| Formula | Space group | Method | Result |
|---|---|---|---|
| CuSr2SbP | Cmc2_1, no. 36 | r²SCAN+rVV10 | field gradient Vzz (Cu) 6.22 ×10²¹ V/m²; field gradient's asymmetry (Cu) 0.88; quadrupole coupling size (Cu) 33.1 MHz; highest NQR line (Cu) 18.5 MHz; field gradient Vzz (Sb) 27.0 ×10²¹ V/m²; field gradient's asymmetry (Sb) 0.50 |
| MnNa3Sb2Se6 | C2/m, no. 12 | r2SCAN | field gradient Vzz (Mn) 0.30 ×10²¹ V/m²; field gradient's asymmetry (Mn) 0.77; quadrupole coupling size (Mn) 2.39 MHz; highest NQR line (Mn) 0.657 MHz; field gradient Vzz (Sb) 0.63 ×10²¹ V/m²; field gradient's asymmetry (Sb) 0.25 |
| Al2Ga2Sb2O9 | Pbam, no. 55 | r2SCAN | field gradient Vzz (Ga) -5.56 ×10²¹ V/m²; field gradient's asymmetry (Ga) 0.41; quadrupole coupling size (Ga) 23.0 MHz; highest NQR line (Ga) 11.8 MHz; field gradient Vzz (Al) -0.69 ×10²¹ V/m²; field gradient's asymmetry (Al) 0.71 |
| KNp6O18 | P1 | r²SCAN+U | field gradient Vzz (K) 0.142 ×10²¹ V/m²; field gradient's asymmetry (K) 0.78; quadrupole coupling size (K) 0.207 MHz; highest NQR line (K) 0.113 MHz |
| cesium trifluoromethanolate | P2_1/c, no. 14 | r2SCAN | field gradient Vzz (Cs) -4.61 ×10²¹ V/m²; field gradient's asymmetry (Cs) 0.22; quadrupole coupling size (Cs) 0.382 MHz; highest NQR line (Cs) 0.081 MHz; field gradient Vzz (C) -2.91 ×10²¹ V/m²; field gradient's asymmetry (C) 0.06 |
| PtRhSr6 | Amm2, no. 38 | r²SCAN+rVV10 | field gradient Vzz (Rh) -2.08 ×10²¹ V/m²; field gradient's asymmetry (Rh) 0.62 |
| Cr2VB6 | P6/mmm, no. 191 | r2SCAN | field gradient Vzz (V) 2.27 ×10²¹ V/m²; field gradient's asymmetry (V) 0.00; quadrupole coupling size (V) 2.86 MHz; highest NQR line (V) 0.612 MHz; field gradient Vzz (Cr) 0.24 ×10²¹ V/m²; field gradient's asymmetry (Cr) 0.00 |
| Ru6VNb5 | Immm, no. 71 | r2SCAN | field gradient Vzz (V) -2.17 ×10²¹ V/m²; field gradient's asymmetry (V) 0.91; quadrupole coupling size (V) 2.72 MHz; highest NQR line (V) 0.532 MHz |
| NbInCsCl6 | C2/c, no. 15 | r²SCAN+rVV10 | field gradient Vzz (Cs) 9.02 ×10²¹ V/m²; field gradient's asymmetry (Cs) 0.40; quadrupole coupling size (Cs) 0.748 MHz; highest NQR line (Cs) 0.158 MHz; field gradient Vzz (In) -6.44 ×10²¹ V/m²; field gradient's asymmetry (In) 0.91 |
| La4CoBiSb | Cmcm | r²SCAN+rVV10 | field gradient Vzz (Co) -13.5 ×10²¹ V/m²; field gradient's asymmetry (Co) 0.00; quadrupole coupling size (Co) 137 MHz; highest NQR line (Co) 29.4 MHz; field gradient Vzz (Bi) -4.95 ×10²¹ V/m²; field gradient's asymmetry (Bi) 0.04 |
| InPd2Mg | P4/mmm, no. 123 | r2SCAN | field gradient Vzz (Mg) 0.35 ×10²¹ V/m²; field gradient's asymmetry (Mg) 0.00; quadrupole coupling size (Mg) 1.68 MHz; highest NQR line (Mg) 0.505 MHz; field gradient Vzz (Pd) -1.14 ×10²¹ V/m²; field gradient's asymmetry (Pd) 0.00 |
| MgMnInO4 | P4122 | r²SCAN+U | field gradient Vzz (Mg) 1.54 ×10²¹ V/m²; field gradient's asymmetry (Mg) 0.69; quadrupole coupling size (Mg) 7.39 MHz; highest NQR line (Mg) 2.06 MHz; field gradient Vzz (Mn) -3.86 ×10²¹ V/m²; field gradient's asymmetry (Mn) 0.28 |
| Mn4As3P | Pmm2, no. 25 | r2SCAN | field gradient Vzz (P) 0.68 ×10²¹ V/m²; field gradient's asymmetry (P) 0.02 |
| BaAu2SiS4 | I222 | r²SCAN+rVV10 | field gradient Vzz (Ba) -7.94 ×10²¹ V/m²; field gradient's asymmetry (Ba) 0.69; quadrupole coupling size (Ba) 45.3 MHz; highest NQR line (Ba) 24.4 MHz; field gradient Vzz (Si) -0.123 ×10²¹ V/m² |
| Mg2RaH6 | P4/mmm, no. 123 | r2SCAN | field gradient Vzz (Ra) -11.1 ×10²¹ V/m²; field gradient's asymmetry (Ra) 0.00; field gradient Vzz (Mg) -0.64 ×10²¹ V/m²; field gradient's asymmetry (Mg) 0.00; quadrupole coupling size (Mg) 3.10 MHz; highest NQR line (Mg) 0.929 MHz |
| C5H6CdCl3N3O2 | C2/c, no. 15 | r²SCAN+rVV10 | field gradient Vzz (Cd) -4.20 ×10²¹ V/m²; field gradient's asymmetry (Cd) 0.95 |